Task: estimate the DFT (PBEsol) result for CaCuPtGe$_2$ (space group I$\bar{4}$m2).
Answer: conventional cell volume (Z = 2) 178.3 Å³